triclinic Cu$_{5}$Pd$_{4}$Si [P$\bar{1}$], neutral Cu vacancy by r2SCAN -> change in net spin moment caused by a single vacancy 0.00 μ_B
Hf0.5Zr0.5SiO4 [I41/amd], random alloy by r2SCAN -> mean Hf–O NN distance 2.19 Å, mean Zr–O NN distance 2.20 Å
rhombohedral GdSbTe$_{3}$ [R3m] by r2SCAN -> total magnetic moment per atom 0.00 μB per atom
tetragonal GeMnOSe [P4/nmm] by r2SCAN+rVV10 (remark: elastically unstable) -> ρ$_{calc}$ 4.38 g/cm3
LaCu2GaSi [I4mm] by r2SCAN -> EFG V$_{zz}$ (La) 3.74 ×10²¹ V/m², La quadrupolar asymmetry parameter η$_{Q}$ 0.00, magnitude of the La quadrupole coupling constant 18.6 MHz, highest pure quadrupole resonance frequency of lanthanum 3.99 MHz, EFG V$_{zz}$ (Cu) 1.32 ×10²¹ V/m², Cu quadrupolar asymmetry parameter η$_{Q}$ 0.67
Sr2Bi2Te5 [P-3m1], at 600 K by r2SCAN+rVV10 -> median phonon mean free path for heat conduction 10 nm, median group velocity v$_{g}$ of the heat carriers 1.3 km/s, median relaxation time τ of the heat carriers 6.8 ps
Cs2Al2O(PO4)2 [P-1], (1-10) surface, ending in O over Cs and P, from the bulk band edges by HSE06 -> surface electron affinity 1.20 eV
monoclinic C$_{2}$H$_{4}$Sb$_{4}$ [Cc] by rVV10 -> calculated smallest valence-to-conduction band gap at the same k-point 1.157 eV
PbBa₃N [No. 221] by r2SCAN -> ρ$_{calc}$ 6.12 g/cm3, formation energy with respect to competing phases 65 meV/atom, atomization energy per atom 3.41 eV atom⁻¹, N(E$_{F}$) 1.17 per eV per atom
clathrate-I Au$_{3}$Ba$_{4}$Si$_{20}$ (110) by r2SCAN -> workfunction 3.82 eV
triclinic C$_{5}$H$_{10}$N$_{2}$O$_{7}$P$_{2}$ [P$\bar{1}$] by r2SCAN+rVV10 -> electron effective mass m$_{n}$* (density of states) 10 m₀, effective conduction band density of states (300 K) 8.1e+20 per cm³, energy separation between the two lowest conduction bands 0.00 eV, hole effective mass m$_{p}$* 6.7 m₀, hole density-of-states effective mass 5.1 m₀, effective valence band density of states (300 K) 2.9e+20 per cm³
orthorhombic AsO$_{5}$P (001) [P2$_{1}$2$_{1}$2$_{1}$], outermost layer 2 O, subsurface As, from the bulk band edges by HSE06 -> VBM depth below vacuum 11.26 eV
Ca2CrNb2O8 [P-1] by r2SCAN+U -> C44 29.7 GPa, C55 48.7 GPa, C66 62.7 GPa, C14 -2.6 GPa, C15 33.0 GPa, C16 17.5 GPa
rhombohedral Ag$_{2}$Cu$_{4}$Ni [R3m] by PBEsol -> calculated band gap E$_{g}$ 0.00 eV
corundum-type Co$_{4}$Nb$_{2}$O$_{9}$ by r2SCAN+U and HSE06 -> centre of the most intense infrared absorption band 566 cm-1, IR intensity of the most intense mode 4633 km/mol, ΣI_IR 15148 km/mol, frequency of the highest polar LO mode 769 cm-1
Rb2TaNiS4 [Fddd] by r2SCAN+rVV10 shifted to the HSE06 gap -> a-axis refractive index at 589 nm 2.33, refractive index at 589 nm for light polarized along b 2.11, refractive index for 589 nm light polarised parallel to the c-axis 2.02